Computed values

Q: What does r²SCAN give for trigonal Fr2TcF6 (space group #164)?
A: The hull distance is 0.0 meV per atom, the calculated density is 6.07 g/cm3 and the heat of formation with spin-orbit effects included is -2.844 eV per atom.

Q: What does r2SCAN+U give for monoclinic RbMnCmWO6 (space group #4)?
A: The hull distance is 12 meV per atom, the calculated density is 7.74 g/cm3 and the M_tot is 2 μB per formula unit.

Q: What does r2SCAN+rVV10 give for rock salt NaBr (space group #225)?
A: The hull distance is 0.0 meV per atom, the E_coh is 3.11 eV per atom and the calculated density is 3.33 g/cm3.
As measured, it has a cohesive energy of 2.95 eV per atom and a density of 3.2 g/cm³ (NaCl structure).

Q: What does r2SCAN+rVV10 give for monoclinic KBSe3 (space group #9)?
A: The hull distance is 7 meV per atom, the E_coh is 3.71 eV per atom and the calculated density is 3.82 g/cm3.

Q: What does r²SCAN give for cubic Sr12Zn6In (space group #204)?
A: The hull distance is 25 meV per atom, the E_coh is 1.90 eV per atom and the calculated density is 3.67 g/cm3.

Task: estimate the r²SCAN result for monoclinic WO3 (space group #14).
Answer: hull distance 0.0 meV per atom, E_coh 6.44 eV per atom, calculated density 7.25 g/cm3 and heat of formation with spin-orbit effects included -2.298 eV per atom
Measurements on WO3 (monoclinic, P21/c) find a formation enthalpy of -842.7 kJ/mol (298 K). Measurements on WO3 (triclinic, P-1) find a cohesive energy of 6.3084 eV per atom (0 K) and a density of 7.27 g/cm³ (calculated from X-ray cell, X-ray powder diffraction).

Q: What does r2SCAN+rVV10 give for Tl2HgSnBr4 (space group C2/m)?
A: The hull distance is 43 meV per atom, the E_coh is 2.61 eV per atom, the calculated density is 6.76 g/cm3 and the heat of formation with spin-orbit effects included is -0.705 eV per atom.

Q: What does r2SCAN+rVV10 give for monoclinic KTlBeCl4 (space group #11)?
A: The hull distance is 0.0 meV per atom, the E_coh is 3.57 eV per atom, the calculated density is 3.69 g/cm3 and the heat of formation with spin-orbit effects included is -1.767 eV per atom.

Q: What does r2SCAN+U give for tetragonal CuCrAsO6 (space group #102)?
A: The hull distance is 96 meV per atom and the calculated density is 5.64 g/cm3.

Q: What does r2SCAN+U give for tetragonal Tl2AgCu2F7 (space group #139)?
A: The hull distance is 37 meV per atom, the calculated density is 7.17 g/cm3 and the heat of formation with spin-orbit effects included is -1.741 eV per atom.

Q: What does r2SCAN+U+rVV10 give for Rb2Cu2NiCl6 (space group P-1)?
A: The hull distance is 37 meV per atom and the calculated density is 3.57 g/cm3.

Q: What does r2SCAN+rVV10 give for rhombohedral Ba8P3NI4 (space group #166)?
A: The hull distance is 32 meV per atom, the E_coh is 4.02 eV per atom, the calculated density is 4.70 g/cm3 and the heat of formation with spin-orbit effects included is -1.573 eV per atom.

Task: estimate the r2SCAN+rVV10 result for triclinic C8H11N3O6S (space group #2).
Answer: hull distance 138 meV per atom, E_coh 4.76 eV per atom and calculated density 1.67 g/cm3

Q: What does r2SCAN+rVV10 give for triclinic C10H8Br2Cl2N2Pt (space group #2)?
A: The hull distance is 288 meV per atom, the E_coh is 4.78 eV per atom, the calculated density is 3.03 g/cm3 and the heat of formation with spin-orbit effects included is -0.090 eV per atom.

Q: What does r2SCAN+U give for monoclinic Zn2Cr2O7 (space group #8)?
A: The hull distance is 78 meV per atom and the calculated density is 4.33 g/cm3.

Q: What does r²SCAN give for hexagonal PuO(CO3) (space group #194)?
A: The hull distance is 42 meV per atom, the E_coh is 6.13 eV per atom, the calculated density is 5.95 g/cm3 and the heat of formation with spin-orbit effects included is -2.444 eV per atom.